Formula & Symmetry & Theory & Result \\
\hline
Cr2Ir9Ru & P4/mmm & r²SCAN & field gradient Vzz (Cr) -0.08 ×10²¹ V/m²; field gradient's asymmetry (Cr) 0.00; quadrupole coupling size (Cr) 0.295 MHz; highest NQR line (Cr) 0.147 MHz; field gradient Vzz (Ru) -0.43 ×10²¹ V/m²; field gradient's asymmetry (Ru) 0.00 \\
ordered Ca4Sb0.5As2.5 & I-4 & r2SCAN+rVV10 & field gradient Vzz (Sb) 5.76 ×10²¹ V/m²; field gradient's asymmetry (Sb) 0.00; quadrupole coupling size (Sb) 75.7 MHz; highest NQR line (Sb) 22.7 MHz \\
AlIn2PdRh2Zr3 & Amm2 & r²SCAN & field gradient Vzz (Rh) 16.0 ×10²¹ V/m²; field gradient's asymmetry (Rh) 0.47; field gradient Vzz (Pd) 7.98 ×10²¹ V/m²; field gradient's asymmetry (Pd) 0.06; quadrupole coupling size (Pd) 127 MHz; highest NQR line (Pd) 38.2 MHz \\
BiC2Hf4Se & P-6m2 & r²SCAN & field gradient Vzz (Se) 8.87 ×10²¹ V/m²; field gradient's asymmetry (Se) 0.00 \\